First-principles data

| Formula | Symmetry | System | Functional | Remark | Result | measured |
|---|---|---|---|---|---|---|
| Ti6In2N | P4/mmm | - | r2SCAN+SOC | - | D(E) averaged from about 0.4 eV below to about 0.4 eV above EF 1.080 states/eV per atom | - |
| rhombohedral Rh₈La₃Sr | No. 160 | neutral Rh vacancy (VRh) (site 1 of 4), 36 atoms per supercell | DFT (PBEsol) | - | D(E) averaged from about 0.4 eV below to about 0.4 eV above EF 0.760 states/eV per atom | - |
| Sr2Mg4Pt2SnPb | Amm2 | - | AM05 | - | D(E) averaged from about 0.4 eV below to about 0.4 eV above EF 0.546 states/eV per atom | - |
| orthorhombic CuIr₆Ti₅ | No. 71 | - | HSEsol | - | D(E) averaged from about 0.4 eV below to about 0.4 eV above EF 0.386 states/eV per atom | - |
| In5AlP2As4 | P4mm | - | vdW-DF-cx | - | D(E) averaged from about 0.4 eV below to about 0.4 eV above EF 0.459 states/eV per atom | - |
| trigonal Ge₄Si₅C₃ | No. 156 | neutral Si vacancy (VSi) (site 2 of 5), 48 atoms per supercell | MVS | - | D(E) averaged from about 0.4 eV below to about 0.4 eV above EF 0.150 states/eV per atom | - |
| IrCoNi4Al6 | Fmm2 | Ga substituting for Al (next to 6 Al, 2 Co, 2 Ir and 4 Ni), 1 in 12 | DFT (PBEsol) | doubtful: it relaxed to a cell whose proportions differ from the given one's by over 8% | D(E) averaged from about 0.4 eV below to about 0.4 eV above EF 0.492 states/eV per atom | - |
| tetragonal Co₄Pt | No. 87 | - | SOGGA | - | D(E) averaged from about 0.4 eV below to about 0.4 eV above EF 1.153 states/eV per atom; spin polarisation near the Fermi level -55.49 %; maximum local spin moment 1.677 μB | - |
| tetragonal Al₇Ni₄Pt₃ | No. 123 | Ga substitutional on Al (GaAl) (site 4 of 4), 3.57% Ga substitution | r2SCAN+rVV10 | - | D(E) averaged from about 0.4 eV below to about 0.4 eV above EF 0.387 states/eV per atom | - |
| Pt8PdAu3 | C2/m | - | optB88-vdW | - | D(E) averaged from about 0.4 eV below to about 0.4 eV above EF 1.209 states/eV per atom | - |
| hexagonal WC | - | - | MS-PBEl | - | D(E) averaged from about 0.4 eV below to about 0.4 eV above EF 0.158 states/eV per atom | - |
| tetragonal CoIr₂W | No. 139 | +−+− spin arrangement | MS1 | - | D(E) averaged from about 0.4 eV below to about 0.4 eV above EF 0.690 states/eV per atom; maximum local spin moment 1.763 μB | - |
| B2 CuPd | - | Mg substitutional on Pd (MgPd), sublattice concentration 1/16 | HSE06 hybrid DFT | - | D(E) averaged from about 0.4 eV below to about 0.4 eV above EF 0.217 states/eV per atom | - |
| monoclinic Sn₃MgCa₄ | No. 15 | neutral N interstitial defect (Nᵢ), 32 atoms per supercell | OFR2 | - | D(E) averaged from about 0.4 eV below to about 0.4 eV above EF 0.569 states/eV per atom | - |
| L12 Pt₃Cr | - | - | DFT-LDA | - | D(E) averaged from about 0.4 eV below to about 0.4 eV above EF 1.095 states/eV per atom; spin polarisation near the Fermi level 59.55 %; maximum local spin moment 2.502 μB | ordered moment 2.22 μB (for Cr, 300 K, ordered alloy) |